DFT results

tetragonal Sr2BiF2 (I4/mmm) / r2SCAN / G-modulus: 23.0 GPa / E: 59.3 GPa / Poisson's ratio: 0.29 / density ρ: 5.89 g cm⁻³ / hydrostatic bulk modulus: 46.4 GPa / universal anisotropy index (5G_V/GR + KV/KR − 6): 0.18
tetragonal KCrCl2F (P4/mmm) / r²SCAN+U / Vzz(K): 0.39 ×10²¹ V/m² / K-site field-gradient asymmetry parameter: 0.00 / magnitude of the K quadrupole coupling constant: 0.562 MHz / highest zero-field quadrupole resonance frequency of the K nuclei: 0.281 MHz / Vzz(Cr): 6.74 ×10²¹ V/m² / Cr-site field-gradient asymmetry parameter: 0.00
orthorhombic La5Au2N2 (Ima2) / r²SCAN+rVV10 (remark: metallic, and in good metals electrons carry most of the heat) / B/G: 3.45 / vl: 3.56 km/s / speed of sound (transverse waves): 1.63 km/s / average speed of sound: 1.83 km/s / T_Debye: 183 K / minimum lattice thermal conductivity: 0.43 W/(m·K)
VMo2Co9 (P-3m1) / r2SCAN / density ρ: 9.741 g cm⁻³ / ⟨dNN⟩: 2.478 Å / lattice parameter a: 4.992 Å / c: 6.108 Å / average bond length from V to its 12 closest atoms: 2.484 Å / average bond length from Mo to its 12 closest atoms: 2.501 Å